Computed values

1. CuZnGa$_3$ [C2/m, No. 12]: r2SCAN Drude plasma energy ħΩ_p 8.22 eV, √⟨v_F²⟩ 11.7 ×10⁵ m/s, ρ·λ 8.88 ×10⁻¹⁶ Ω m², smallest principal plasma frequency 7.25 eV, maximum plasma energy ħω_p 8.72 eV, product of resistivity and electron mean free path along the most favourable axis 7.77 ×10⁻¹⁶ Ω m²
2. Ba$_8$Au$_5$ [C2/m, No. 12]: r2SCAN Drude plasma energy ħΩ_p 2.17 eV, √⟨v_F²⟩ 3.17 ×10⁵ m/s, ρ·λ 34.9 ×10⁻¹⁶ Ω m², smallest principal plasma frequency 2.06 eV, maximum plasma energy ħω_p 2.34 eV, product of resistivity and electron mean free path along the most favourable axis 31.0 ×10⁻¹⁶ Ω m²
3. YCo2Sb2 [I4/mmm]: r2SCAN Drude plasma energy ħΩ_p 4.01 eV, √⟨v_F²⟩ 5.72 ×10⁵ m/s, ρ·λ 18.3 ×10⁻¹⁶ Ω m², smallest principal plasma frequency 3.65 eV, maximum plasma energy ħω_p 4.65 eV, product of resistivity and electron mean free path along the most favourable axis 13.3 ×10⁻¹⁶ Ω m²
4. Sr$_3$Pd$_{20}$Ge$_6$ [Fm$\bar{3}$m, No. 225]: r2SCAN Drude plasma energy ħΩ_p 3.10 eV, √⟨v_F²⟩ 4.28 ×10⁵ m/s, ρ·λ 23.2 ×10⁻¹⁶ Ω m²
5. La$_2$Cu$_3$ZnGe$_4$ [P$\bar{4}$m2, No. 115]: r2SCAN Drude plasma energy ħΩ_p 4.01 eV, √⟨v_F²⟩ 6.63 ×10⁵ m/s, ρ·λ 21.8 ×10⁻¹⁶ Ω m², smallest principal plasma frequency 3.19 eV, maximum plasma energy ħω_p 4.36 eV, product of resistivity and electron mean free path along the most favourable axis 19.6 ×10⁻¹⁶ Ω m²
6. RuRh$_2$Pt [R$\bar{3}$m, No. 166]: r2SCAN Drude plasma energy ħΩ_p 8.02 eV, √⟨v_F²⟩ 6.12 ×10⁵ m/s, ρ·λ 4.89 ×10⁻¹⁶ Ω m², smallest principal plasma frequency 5.99 eV, maximum plasma energy ħω_p 8.86 eV, product of resistivity and electron mean free path along the most favourable axis 3.95 ×10⁻¹⁶ Ω m²
7. SnNb$_6$S$_8$ [P$\bar{3}$, No. 147]: r2SCAN Drude plasma energy ħΩ_p 2.05 eV, √⟨v_F²⟩ 4.44 ×10⁵ m/s, ρ·λ 55.0 ×10⁻¹⁶ Ω m², smallest principal plasma frequency 0.55 eV, maximum plasma energy ħω_p 3.46 eV, product of resistivity and electron mean free path along the most favourable axis 19.5 ×10⁻¹⁶ Ω m²
8. Ti$_6$IrAl [Amm2, No. 38]: r2SCAN Drude plasma energy ħΩ_p 1.23 eV, √⟨v_F²⟩ 1.40 ×10⁵ m/s, ρ·λ 51.1 ×10⁻¹⁶ Ω m², smallest principal plasma frequency 1.07 eV, maximum plasma energy ħω_p 1.44 eV, product of resistivity and electron mean free path along the most favourable axis 39.1 ×10⁻¹⁶ Ω m²
9. HfTiMnCo [P4mm, No. 99]: r2SCAN Drude plasma energy ħΩ_p 3.20 eV, √⟨v_F²⟩ 4.59 ×10⁵ m/s, ρ·λ 23.3 ×10⁻¹⁶ Ω m², smallest principal plasma frequency 2.81 eV, maximum plasma energy ħω_p 3.38 eV, product of resistivity and electron mean free path along the most favourable axis 20.8 ×10⁻¹⁶ Ω m²
10. Sc$_2$MgIn$_9$ [P4/mmm, No. 123]: r2SCAN Drude plasma energy ħΩ_p 5.74 eV, √⟨v_F²⟩ 7.85 ×10⁵ m/s, ρ·λ 12.5 ×10⁻¹⁶ Ω m², smallest principal plasma frequency 5.64 eV, maximum plasma energy ħω_p 5.79 eV, product of resistivity and electron mean free path along the most favourable axis 12.4 ×10⁻¹⁶ Ω m²
11. TiZnSn [Amm2, No. 38]: r2SCAN Drude plasma energy ħΩ_p 3.70 eV, √⟨v_F²⟩ 4.63 ×10⁵ m/s, ρ·λ 17.9 ×10⁻¹⁶ Ω m², smallest principal plasma frequency 3.25 eV, maximum plasma energy ħω_p 4.09 eV, product of resistivity and electron mean free path along the most favourable axis 14.9 ×10⁻¹⁶ Ω m²
12. Co$_3$Cu$_2$Ga$_8$ [Cmmm, No. 65]: r2SCAN Drude plasma energy ħΩ_p 4.73 eV, √⟨v_F²⟩ 6.00 ×10⁵ m/s, ρ·λ 13.9 ×10⁻¹⁶ Ω m², smallest principal plasma frequency 4.39 eV, maximum plasma energy ħω_p 5.12 eV, product of resistivity and electron mean free path along the most favourable axis 11.9 ×10⁻¹⁶ Ω m²